## Ga2BAl3N6 (P31m)
PET-OMAD-S (machine-learned potential) results
volume of the conventional unit cell (Z = 1): 118.2 Å³

## In₃BN₄ (#156)
LAK results
volume of the conventional unit cell: 110.5 Å³
number of formula units Z: 1
volume per atom: 13.82 Å³

## ScZrZn₃ (#63)
DFT-r2SCAN results
volume of the conventional unit cell: 356.2 Å³
number of atoms in the cell: 20

## Mg₂P₂Se₆ (#148)
HSE06+D3 results
volume of the conventional unit cell (hexagonal axes): 672.9 Å³
number of atoms in the cell: 30

## InGaTa₄Te₄ (#10)
DFT-r2SCAN results
volume of the conventional unit cell: 559.8 Å³
number of formula units Z: 2

## Mg₃CdZn₂Se₆ (#156)
MACE-MPA-0+D3(BJ) (machine-learned potential) results
volume of the conventional unit cell (Z = 1): 305.4 Å³

## Ag₂Cd (#139)
DFT-PBEsol results
volume of the conventional unit cell (6 atoms): 106.0 Å³

## Pb3Cd2SeTe4 (R-3m)
PBEsol0 results
volume of the conventional unit cell (hexagonal axes): 888.1 Å³
number of formula units Z: 3
volume per atom: 29.60 Å³

## L12 Pt₃In
DFT-r2SCAN results
volume of the conventional unit cell: 64.69 Å³
number of formula units Z: 1
volume per atom: 16.17 Å³

## SnSi₇ (#115)
DFT-r2SCAN results
volume of the conventional unit cell: 173.6 Å³
number of formula units Z: 1

## TiVO₄ (#11)
DFT-PBEsol results
volume of the conventional unit cell: 191.4 Å³
number of formula units Z: 2

## InSbS3 (C2/m)
HSE06+D3 results
volume of the conventional unit cell: 490.7 Å³
number of formula units Z: 4